First-principles data

Task: estimate the r²SCAN+rVV10 result for orthorhombic LaNi3 [Pmma].
Answer: cell volume V (8 atoms) 125.8 Å³ and volume per atom 15.73 Å³